Computed values

Calculations on the (100) facet of orthorhombic PrSiP3 (Pna21) (terminated by 2 P over Si) with DFT-r2SCAN yield an outward relaxation of surface P atoms relative to the slab center of -0.29 Å.
Calculations on the (111) facet of cubic Rh2MnGa (Fm-3m) (terminated by half a layer of Mn over Rh) with DFT-r2SCAN yield an outward relaxation of surface Mn atoms relative to the slab center of -0.08 Å.
With r²SCAN+rVV10, we obtain for the (100) facet of orthorhombic Ba2BiInSe5 (Cmc21) (terminated by Ba2BiInSe5 over Ba2BiInSe5) an outward relaxation of surface Ba atoms relative to the slab center of -0.18 Å, an outward relaxation of surface Bi atoms relative to the slab center of -0.27 Å and an outward relaxation of surface In atoms relative to the slab center of -0.34 Å.
With r²SCAN+rVV10, we obtain for the (10-1) facet of monoclinic Ba2LaInSe4 (P2/m) (terminated by half a layer of BaIn over Se) an outward relaxation of surface Ba atoms relative to the slab center of 0.27 Å and an outward relaxation of surface In atoms relative to the slab center of -0.37 Å.
With r²SCAN+rVV10, we obtain for the (001) surface of C9H10AgNO3 (P21) (ending in H over H and C) an outward relaxation of surface H atoms relative to the slab center of 0.15 Å.
Calculations on the (100) facet of cubic Ti3AuH3 (Pm-3n) (terminated by half a layer of TiH over Ti2AuH2) with DFT-r2SCAN yield an outward relaxation of surface Ti atoms relative to the slab center of -0.16 Å and an outward relaxation of surface H atoms relative to the slab center of -0.08 Å.
Calculations on the (110) surface of MgZn3O4 (Pmn21) (ending in ZnO over ZnO, ZnO and MgO) with DFT-r2SCAN yield an outward relaxation of surface O atoms relative to the slab center of 0.00 Å and an outward relaxation of surface Zn atoms relative to the slab center of -0.24 Å.
Calculations on the (11-20) surface of Ca4PtO6 (R-3c) (ending in Ca2O2 over Ca) with DFT-r2SCAN yield an outward relaxation of surface O atoms relative to the slab center of -0.03 Å and an outward relaxation of surface Ca atoms relative to the slab center of -0.25 Å.
Calculations on the (001) facet of orthorhombic ThP2 (Pnma) (terminated by ThP over P) with DFT-r2SCAN yield an outward relaxation of surface P atoms relative to the slab center of -0.05 Å.
With DFT-r2SCAN, we obtain for the (10-11) facet of rhombohedral Zr2CO (R-3m) (terminated by half a layer of O over Zr) an outward relaxation of surface O atoms relative to the slab center of -0.29 Å.
With r²SCAN+rVV10, we obtain for the (112) surface of In2AsP (P-4m2) (ending in In2AsP over In2AsP) an outward relaxation of surface In atoms relative to the slab center of -0.46 Å, an outward relaxation of surface P atoms relative to the slab center of 0.19 Å and an outward relaxation of surface As atoms relative to the slab center of 0.31 Å.
With DFT-r2SCAN, we obtain for the (010) facet of monoclinic Ca2NiSn2 (C2/m) (terminated by Ca2NiSn2 over Ca2NiSn2) an outward relaxation of surface Ni atoms relative to the slab center of -0.24 Å.
With DFT-r2SCAN, we obtain for the (110) facet of tetragonal Sr4Ca5 (I4/mmm) (terminated by Sr2Ca over 3 Ca) an outward relaxation of surface Sr atoms relative to the slab center of -0.01 Å and an outward relaxation of surface Ca atoms relative to the slab center of -0.32 Å.
With DFT-r2SCAN, we obtain for the (0001) facet of rhombohedral Ti4SnS8 (R-3m) (terminated by half a layer of Sn over 4 S) an outward relaxation of surface Sn atoms relative to the slab center of -0.35 Å.
With DFT-r2SCAN, we obtain for the (114) surface of D023 MnPd3 (I4/mmm) (ending in MnPd3 over MnPd3) an outward relaxation of surface Mn atoms relative to the slab center of -0.07 Å and an outward relaxation of surface Pd atoms relative to the slab center of -0.01 Å.
With DFT-r2SCAN, we obtain for the (110) facet of orthorhombic gallium(III) sulfide (Imm2) (terminated by S over Ga) an outward relaxation of surface S atoms relative to the slab center of 0.02 Å.